{"compound": "Li₂Ge", "space_group": "Cmcm", "method": "LDA", "cell volume V [Å³]": 171.7, "number of formula units Z": 4}
{"compound": "Zr4Ti5N10", "space_group": "P-1", "method": "r2SCAN", "cell volume V (Z = 1) [Å³]": 209.8}
{"compound": "AuGaS₂", "space_group": "I4̄2d", "method": "HSE06", "cell volume V [Å³]": 339.0, "number of atoms in the cell": 16, "volume per atom [Å³]": 21.18}
{"compound": "Ni₇Si₄", "space_group": "P6̄m2", "method": "PBEsol", "cell volume V [Å³]": 122.6, "number of atoms in the cell": 11}
{"compound": "CsAg2TaTe4", "space_group": "P2", "method": "r2SCAN", "cell volume V [Å³]": 324.6, "number of atoms in the cell": 8}
{"compound": "Cd₂SnGeAs₄", "space_group": "C2", "method": "r2SCAN", "cell volume V [Å³]": 429.5, "number of formula units Z": 2}
{"compound": "Ag2MgSnTe4", "space_group": "I-42m", "method": "r2SCAN", "cell volume V (Z = 2) [Å³]": 538.4, "volume per atom [Å³]": 33.65}
{"compound": "BiIr₂NbS₈", "space_group": "Pmn2₁", "method": "PBE+D3(BJ)", "cell volume V [Å³]": 477.8, "number of atoms in the cell": 24}
{"compound": "alpha-MoSi₂", "space_group": "I4/mmm", "method": "PBEsol", "cell volume V [Å³]": 79.88, "number of atoms in the cell": 6}
{"compound": "Ti₂NbNiSi₈", "space_group": "Pmm2", "method": "PET-OMat-S (machine-learned potential)", "cell volume V (Z = 1) [Å³]": 170.2}
{"compound": "ZrPtPdZn", "space_group": "F4̄3m", "method": "PBEsol", "cell volume V (16 atoms) [Å³]": 257.1}
{"compound": "GaAl₅P₆", "space_group": "P3m1", "method": "r2SCAN", "cell volume V [Å³]": 245.4, "number of atoms in the cell": 12}